DFT results

* Y3Si5 on CdTe(001): r2SCAN with HSE06 band edges (remark: this method failed a lab check: a barrier's change between two contacts on one III–V crystal; this method failed a lab check: a barrier's change between two nitrides or other such compounds on Si or Ge) barrier height ΦBn 0.15 eV, barrier height ΦBp 1.09 eV
* amorphous Ta0.9In0.1O2.4 on GaN: r2SCAN with hybrid band edges (remark: a learned potential made the glass; this method failed a lab check: barrier for electrons) conduction band lineup (Ta0.9In0.1O2.4 measured from GaN) 1.313 eV
* Ag2F(10-10)/CsGeI3(11-20) Schottky contact: r2SCAN+rVV10 with HSE06 band edges (remark: this method failed a lab check: a barrier's change between two metals on one substrate) barrier height ΦBn 0.697 eV, barrier height ΦBp 0.371 eV
* Pd7Se4(010)/CaS(100) Schottky contact: r2SCAN+rVV10 with HSE06 band edges (remark: this method failed a lab check: a barrier's change between two metals on one substrate) barrier height ΦBn 1.65 eV, barrier height ΦBp 1.74 eV
* I4/mcm V5Si3(100) on P42/mnm MgF2(100): r2SCAN+rVV10 with HSE06 band edges (remark: this method failed a lab check: a barrier's change between two metals on one substrate) barrier height ΦBn 2.33 eV, barrier height ΦBp 7.30 eV
* HoAs(100)/MgF2(100) Schottky contact: r2SCAN+rVV10 with HSE06 band edges (remark: this method failed a lab check: a barrier's change between two metals on one substrate; 4f levels left out) barrier height ΦBn 2.72 eV, barrier height ΦBp 6.91 eV
* Mo3B2(201)/AgAlS2(101) Schottky contact: r2SCAN+rVV10 with HSE06 band edges (remark: this method failed a lab check: a barrier's change between two metals on one substrate) barrier height ΦBn 1.38 eV, barrier height ΦBp 1.81 eV
* TiTe2–ML ZrS3 interface: r2SCAN+rVV10 with HSE06 band edges (remark: this method failed a lab check: a barrier's change between two contacts, against spectra) barrier height ΦBn 0.312 eV, barrier height ΦBp 1.71 eV